compound & symmetry & case & theory & remark & midgap formation energy [eV] \\
\hline
BaSi$_{2}$P$_{2}$ & P4$_{2}$mc, #105 & H in an interstitial position ($\mathrm{H_{i}}$), under the most favorable growth conditions for the defect & r2SCAN with HSE06 band edges & - & 1.41 \\
Ti(SeO$_{3}$)$_{2}$ & P2$_{1}$/c, #14 & vanadium on the Ti site, under the most favorable growth conditions for the defect & r2SCAN with HSE06 band edges & - & 0.17 \\
bismuth fluoride BiF$_{5}$ & I4/m, #87 & native F interstitial ($\mathrm{F_{i}}$), host decomposition products as atomic reservoirs & r2SCAN+rVV10 with HSE06 band edges & - & 1.32 \\
silver tantalum sulfide AgTaS$_{3}$ & Cmcm, #63 & vacancy on the Ag sublattice ($\mathrm{V_{Ag}}$), under the most favorable growth conditions for the defect & r2SCAN with HSE06 band edges & - & 0.24 \\
CaB12H12 & C2/c & Ca vacancy, in equilibrium with the phases into which the crystal would decompose & r2SCAN with HSE06 band edges & further charges may be stable & 3.29 \\
Ba$_{2}$LaSbO$_{6}$ & R$\bar{3}$, #148 & vacancy on the Sb sublattice ($\mathrm{V_{Sb}}$), under the most favorable growth conditions for the defect & r2SCAN with HSE06 band edges & further charges may be stable & 3.90 \\
scandium gallium oxide Sc$_{3}$GaO$_{6}$ & R$\bar{3}$, #148 & N on the O site ($\mathrm{N_{O}}$), 18f (0.03, 0.21, 0.4), growth conditions giving the lowest defect formation energy & r2SCAN with HSE06 band edges & - & 2.31 \\
InGa2Sb3 & Cc & Sb on Ga's site, site 4a at 0.0 0.42 -0.0, in the growth that favours it most & r2SCAN+rVV10 with HSE06 band edges & - & 1.53 \\
barium selenide BaSe$_{3}$ & P$\bar{4}$2$_{1}$m, #113 & vacancy on the Ba sublattice ($\mathrm{V_{Ba}}$), under the most favorable growth conditions for the defect & r2SCAN+rVV10 with HSE06 band edges & further charges may be stable & 1.00 \\
YVO4 & Cmcm & interstitial O, in the growth that favours it most & r2SCAN with HSE06 band edges & - & 2.28 \\
Pr$_{5}$Si$_{2}$O$_{8}$(SeO$_{3}$)$_{3}$F & P$\bar{1}$, #2 & vacancy on the F sublattice ($\mathrm{V_{F}}$), under the most favorable growth conditions for the defect & r2SCAN with HSE06 band edges & further charges may be stable & 0.80 \\
cesium oxide Cs$_{2}$O$_{2}$ & Immm, #71 & Cl on the O site ($\mathrm{Cl_{O}}$), under the most favorable growth conditions for the defect & r2SCAN+rVV10 with HSE06 band edges & - & 1.64 \\
Ca-Sn compound Ca$_{2}$Sn & Pnma, #62 & vacancy on the Ca sublattice ($\mathrm{V_{Ca}}$), 4c site at fractional coordinates (0.02, 0.25, 0.18), growth optimized for forming this defect & r2SCAN with HSE06 band edges & - & 0.96 \\
Cd3SiO5 & P4/nmm & Cr on Cd's site, site 2c at 0.25 0.25 0.46, in the growth that favours it most & r2SCAN with HSE06 band edges & further charges may be stable & -1.02 \\
barium hafnium oxide Ba$_{2}$Hf$_{3}$O$_{8}$ & C2/m, #12 & vacancy on the Ba sublattice ($\mathrm{V_{Ba}}$), under the most favorable growth conditions for the defect & r2SCAN with HSE06 band edges & - & 0.80 \\
YSbS$_{3}$ & P2$_{1}$/m, #11 & H in an interstitial position ($\mathrm{H_{i}}$), under the most favorable growth conditions for the defect & r2SCAN+rVV10 with HSE06 band edges & - & 0.90 \\
AgAlTeSe & I2$_{1}$2$_{1}$2$_{1}$, #24 & vacancy on the Te sublattice ($\mathrm{V_{Te}}$), under the most favorable growth conditions for the defect & r2SCAN+rVV10 with HSE06 band edges & further charges may be stable & 2.31 \\
Bi$_{2}$O$_{2}$(SO$_{4}$) & C2/c, #15 & F on the O site ($\mathrm{F_{O}}$), 8f (0.25, 0.47, 0.62), growth conditions giving the lowest defect formation energy & r2SCAN with HSE06 band edges & - & -0.06 \\
alpha-Si$_{3}$N$_{4}$ & - & O in an interstitial position ($\mathrm{O_{i}}$), under the most favorable growth conditions for the defect & r2SCAN with HSE06 band edges & - & 4.58 \\
tantalum ruthenium arsenide TaRuAs & F$\bar{4}$3m, #216 & Si on the As site ($\mathrm{Si_{As}}$), under the most favorable growth conditions for the defect & r2SCAN with HSE06 band edges & - & 0.63 \\
SrAg2SiS4 & I222 & N on S's site, in the growth that favours it most & r2SCAN with HSE06 band edges & - & 1.99 \\
In2AsP & I-42d & P on In's site, in the growth that favours it most & r2SCAN+rVV10 with HSE06 band edges & - & 1.41 \\
La6WO12 & R-3 & O vacancy, site 18f at 0.04 0.81 0.4, in the growth that favours it most & r2SCAN with HSE06 band edges & further charges may be stable & -0.45 \\
ordered Ga$_{0.25}$Al$_{0.75}$As & P$\bar{4}$3m, #215 & vacancy on the As sublattice ($\mathrm{V_{As}}$), under the most favorable growth conditions for the defect & r2SCAN with HSE06 band edges & further charges may be stable & 3.39 \\